formula	symmetry	theory	result
SrPtZn2Ge	Imm2	r2SCAN meta-GGA	electrons per atom (filled shells, Ge 4p) 3.7; band centre from the Fermi level (filled shells, Ge 4p) -2.99 eV
GeNaSe3V	P2_1/m	r2SCAN+rVV10	electrons per atom (filled shells, Ge 4s) 1.7; band centre from the valence band top (filled shells, Ge 4s) -7.51 eV; electrons per atom (filled shells, Ge 4p) 2.2; electrons per atom (filled shells, V 3d) 3.7; band centre from the valence band top (filled shells, V 3d) -2.00 eV; electrons per atom (filled shells, Se 4p) 4.7
MnPdSb6	C2/m	r2SCAN+rVV10	electrons per atom (filled shells, Sb 5p) 3.3; band centre from the Fermi level (filled shells, Sb 5p) -3.36 eV
NaTiVF6	C2/c	r2SCAN+U	electrons per atom (filled shells, Ti 3d) 1.9; band centre from the valence band top (filled shells, Ti 3d) -4.13 eV; electrons per atom (filled shells, V 3d) 3.4; band centre from the valence band top (filled shells, V 3d) -0.74 eV; electrons per atom (filled shells, F 2p) 5.7; band centre from the valence band top (filled shells, F 2p) -6.25 eV
K(IF5)2(HF2)	I4/mcm	r2SCAN meta-GGA	electrons per atom (filled shells, K 3p) 6.0; band centre from the valence band top (filled shells, K 3p) -9.73 eV; electrons per atom (filled shells, H 1s) 0.3; band centre from the valence band top (filled shells, H 1s) -5.18 eV; electrons per atom (filled shells, I 5p) 1.8; band centre from the valence band top (filled shells, I 5p) -5.87 eV
C6H16N4O6	P2_1/c	r2SCAN+rVV10	electrons per atom (filled shells, C 2p) 3.0; band centre from the valence band top (filled shells, C 2p) -4.81 eV; electrons per atom (filled shells, H 1s) 0.6; band centre from the valence band top (filled shells, H 1s) -5.54 eV; electrons per atom (filled shells, O 2p) 4.5; band centre from the valence band top (filled shells, O 2p) -2.90 eV
RbC4N5	P21/c	r2SCAN meta-GGA	electrons per atom (filled shells, Rb 4p) 6.0; band centre from the valence band top (filled shells, Rb 4p) -8.17 eV; electrons per atom (filled shells, C 2p) 2.6; band centre from the valence band top (filled shells, C 2p) -4.86 eV; electrons per atom (filled shells, N 2p) 3.4; band centre from the valence band top (filled shells, N 2p) -2.62 eV
Ga3RuSc2	P6_3/mmc	r2SCAN meta-GGA	electrons per atom (filled shells, Ga 4p) 2.4; band centre from the Fermi level (filled shells, Ga 4p) -3.40 eV